Calculated properties

Pd$_{5}$Sn (space group #67) / r2SCAN meta-GGA / plasma energy 3.72 eV / Fermi-surface rms average of v$_{F}$ 4.20 ×10⁵ m/s / resistivity–mean free path product (ρλ) 17.1 ×10⁻¹⁶ Ω m² / minimum plasma energy ħω_p 3.62 eV / largest principal plasma frequency 3.87 eV / ρλ along the most favorable axis 16.2 ×10⁻¹⁶ Ω m²
Sc$_{2}$NiSn (space group #11) / r2SCAN meta-GGA / plasma energy 1.83 eV / Fermi-surface rms average of v$_{F}$ 2.67 ×10⁵ m/s / resistivity–mean free path product (ρλ) 42.4 ×10⁻¹⁶ Ω m² / minimum plasma energy ħω_p 1.63 eV / largest principal plasma frequency 1.97 eV / ρλ along the most favorable axis 36.7 ×10⁻¹⁶ Ω m²
HgSn$_{4}$Se$_{8}$ (space group #166) / r2SCAN+rVV10 / plasma energy 3.42 eV / Fermi-surface rms average of v$_{F}$ 7.01 ×10⁵ m/s / resistivity–mean free path product (ρλ) 31.5 ×10⁻¹⁶ Ω m² / minimum plasma energy ħω_p 2.78 eV / largest principal plasma frequency 3.70 eV / ρλ along the most favorable axis 27.0 ×10⁻¹⁶ Ω m²
Zr$_{4}$Fe$_{3}$Ru (space group #123) / r2SCAN meta-GGA / plasma energy 3.10 eV / Fermi-surface rms average of v$_{F}$ 4.53 ×10⁵ m/s / resistivity–mean free path product (ρλ) 25.0 ×10⁻¹⁶ Ω m² / minimum plasma energy ħω_p 2.30 eV / largest principal plasma frequency 3.43 eV / ρλ along the most favorable axis 20.5 ×10⁻¹⁶ Ω m²
LiNdGe (space group #189) / r2SCAN meta-GGA / plasma energy 0.56 eV / Fermi-surface rms average of v$_{F}$ 3.84 ×10⁵ m/s / resistivity–mean free path product (ρλ) 720 ×10⁻¹⁶ Ω m² / minimum plasma energy ħω_p 0.37 eV / largest principal plasma frequency 0.81 eV / ρλ along the most favorable axis 396 ×10⁻¹⁶ Ω m²
LuZrGe$_{4}$ (space group #38) / r2SCAN meta-GGA / plasma energy 4.23 eV / Fermi-surface rms average of v$_{F}$ 7.06 ×10⁵ m/s / resistivity–mean free path product (ρλ) 21.1 ×10⁻¹⁶ Ω m² / minimum plasma energy ħω_p 2.52 eV / largest principal plasma frequency 4.94 eV / ρλ along the most favorable axis 16.2 ×10⁻¹⁶ Ω m²
ScRu$_{3}$Ga$_{4}$ (space group #51) / r2SCAN meta-GGA / plasma energy 4.05 eV / Fermi-surface rms average of v$_{F}$ 4.83 ×10⁵ m/s / resistivity–mean free path product (ρλ) 15.2 ×10⁻¹⁶ Ω m² / minimum plasma energy ħω_p 3.39 eV / largest principal plasma frequency 4.35 eV / ρλ along the most favorable axis 13.3 ×10⁻¹⁶ Ω m²
BaCoP (space group Cmce) / r2SCAN meta-GGA / plasma energy 1.30 eV / Fermi-surface rms average of v$_{F}$ 2.03 ×10⁵ m/s / resistivity–mean free path product (ρλ) 61.7 ×10⁻¹⁶ Ω m² / minimum plasma energy ħω_p 1.06 eV / largest principal plasma frequency 1.42 eV / ρλ along the most favorable axis 52.9 ×10⁻¹⁶ Ω m²